DFT results

Crystal	Space group	Method	Result
CdAgPO4	Cmcm	DFT (PBEsol)	volume of the conventional unit cell 346.2 Å³; number of atoms in the cell 28
SrPd	R-3m	r2SCAN meta-GGA	volume of the conventional unit cell (hexagonal axes) 409.5 Å³; number of atoms in the cell 12